Computed values

Crystal; Space group; Functional; Remark; Result
cubic intermetallic Y6Pt13Al4; Im-3m; r2SCAN meta-GGA; -; unit-cell volume (46 atoms) 853.3 Å³
RbKTlFeO4; I-4; MACE-MPA-0+D3(BJ) (machine-learned potential); not the ground state; "unit-cell volume 294.3 Å³; number of formula units Z 2"
delta-ZrH2; -; DFT (PBE); -; unit-cell volume (12 atoms) 111.1 Å³
tetragonal ordered Hf0.5Ti0.5O2; P-42_1m; MACE-MPA-0 (machine-learned potential); -; unit-cell volume (12 atoms) 140.2 Å³
Bi4Ti3O12; I-43d; r2SCANh; -; unit-cell volume (Z = 4) 1253 Å³
cubic intermetallic MgZrCo4; F-43m; EAM (force field); -; unit-cell volume (24 atoms) 337.9 Å³
Sr2Ni9Ga; Cmmm; r2SCAN meta-GGA; -; unit-cell volume (Z = 2) 345.6 Å³
tetragonal intermetallic Cu8Ga; I4/mmm; PET-OMat-S (machine-learned potential); -; "unit-cell volume 218.6 Å³; number of formula units Z 2"
tetragonal potassium rubidium silver selenide (KRb3Ag4Se4); I4mm; HSE06 hybrid DFT; -; "unit-cell volume 676.2 Å³; number of formula units Z 2; volume per atom 28.17 Å³"
8H-ZnS; -; PET-MAD-S 1.6+D3(BJ) (machine-learned potential); -; "unit-cell volume 308.4 Å³; number of formula units Z 8; volume per atom 19.27 Å³"
orthorhombic TaGeSi; Fdd2; PET-OMat-S (machine-learned potential); -; "unit-cell volume 374.5 Å³; number of formula units Z 8; volume per atom 15.60 Å³"
LiInOTe; Pmm2; DFT (PBEsol); -; "unit-cell volume 85.15 Å³; number of formula units Z 1"
cubic lutetium nitride (LuN); Fm-3m; PET-OMat-S (machine-learned potential); -; "unit-cell volume 107.4 Å³; number of formula units Z 4; volume per atom 13.43 Å³"
orthorhombic magnesium titanium nitride (MgTi4N5); Immm; r2SCAN meta-GGA; -; "unit-cell volume 190.4 Å³; number of atoms in the cell 20"
orthorhombic Pb3ZnSTe3; Amm2; DFT (PBEsol); -; unit-cell volume (Z = 2) 494.7 Å³
YMnFeO4; P2/m; r2SCAN meta-GGA; -; "unit-cell volume (Z = 2) 177.2 Å³; volume per atom 12.66 Å³"
monoclinic Sn3Ge5Si4C4; Cm; r2SCAN meta-GGA; -; "unit-cell volume 530.2 Å³; number of atoms in the cell 32; volume per atom 16.57 Å³"
orthorhombic strontium ruthenium oxide (SrRuO3); Cmcm; r2SCAN meta-GGA; -; "unit-cell volume 243.0 Å³; number of atoms in the cell 20"
trigonal ordered Mg0.5Cd0.5Te; P3m1; PET-OMat-S (machine-learned potential); -; "unit-cell volume 141.7 Å³; number of atoms in the cell 4; volume per atom 35.42 Å³"
monoclinic ordered MgAs0.5P1.5; C2; rVV10; -; "unit-cell volume 270.6 Å³; number of atoms in the cell 12"
orthorhombic yttrium indium selenide (Y2InSe); Cmcm; r2SCAN+rVV10; -; "unit-cell volume 411.7 Å³; number of formula units Z 4"
cubic intermetallic Au2CuBi; Fm-3m; r2SCAN meta-GGA; -; "unit-cell volume 311.5 Å³; number of atoms in the cell 16"
YScV2O8; I-4; SevenNet-0 (machine-learned potential); -; "unit-cell volume 276.7 Å³; number of formula units Z 2"
triclinic NaSi3BO8; P-1; PBE0; -; unit-cell volume (Z = 2) 298.0 Å³